Calculated properties

[r2SCAN] ordered CaPt2Ge0.5Si1.5 [P-4m2, no. 115]: density of states at the Fermi level = 0.39 per eV per atom